Simulation summary

Within DFT-r2SCAN, NpAc3P2N8 (P-3m1) is found to have a calculated minimum direct energy gap of 0.62 eV.
TiZrClF5 (I4mm) was studied in DFT-PBEsol (remark: not the ground state; doubtful: the cell and its end members may not have kept one structure), where its ΔH_mix relative to ZrTiF6 (Fm-3m) and ZrTiCl6 (Fm-3m) equals 25.50 meV/atom.
Within r2SCAN+rVV10, ordered Cd0.25Zn0.75Te (P-43m) is found to have a mean Cd on-site force constant of 90 N/m, a mean Zn on-site force constant of 82 N/m and a mean Te on-site force constant of 120 N/m.
C4H6CuO5 (Pmn2_1) was studied in r2SCAN+rVV10 and HSE06 (remark: signs depend on the cell's orientation), where its piezoelectric charge constant (d15) equals 10.1 pC/N, its piezoelectric charge constant (d24) equals 2.6 pC/N, its piezoelectric charge constant (d31) equals 2.2 pC/N, its piezoelectric charge constant (d32) equals -3.1 pC/N and its piezoelectric charge constant (d33) equals 4.1 pC/N.
Ga2SrTe2Se2 (Cccm) (at T = 300 K) was studied in r2SCAN+rVV10, where its phononic part of the thermal conductivity equals 1.6 W m⁻¹ K⁻¹, its lattice thermal conductivity without isotope scattering equals 1.6 W m⁻¹ K⁻¹, its κph with boundary scattering for 100 nm grains equals 1.2 W m⁻¹ K⁻¹, its lattice thermal diffusivity equals 1.2 mm²/s, its isochoric volumetric heat capacity equals 1.33 MJ/(m³ K) and its specific-heat-weighted anharmonic phonon linewidth in percent of frequency equals 1.7.
Ba2NCl (R-3m) was studied in r2SCAN+rVV10, where its dE_g/dP equals -52.9 meV/GPa, its calculated volume deformation potential of the band gap aV equals 2.49 eV, its calculated rate of change of the minimum vertical gap with the natural logarithm of volume equals 2.49 eV and its bulk modulus of elasticity equals 47.0 GPa.
Mg2RuH4 (Cmcm) was studied in DFT-r2SCAN, where its vibrational frequency with the highest IR intensity equals 1678 cm-1, its highest infrared intensity among the vibrational modes equals 934 km/mol, its total integrated IR intensity equals 4363 km/mol and its highest polar LO phonon frequency equals 1909 cm-1.
SrSnI6O18 (R-3) was studied in DFT-r2SCAN, where its electron occupation of the 5s subshell per tin atom equals 0.7, its normalized first moment of the occupied Sn 5s projected density of states about the VBM equals -6.84 eV, its electron occupation of the 5p subshell per tin atom equals 1.0, its normalized first moment of the occupied Sn 5p projected density of states about the VBM equals -4.47 eV, its electron occupation of the 5p subshell per iodine atom equals 2.2 and its normalized first moment of the occupied I 5p projected density of states about the VBM equals -4.73 eV.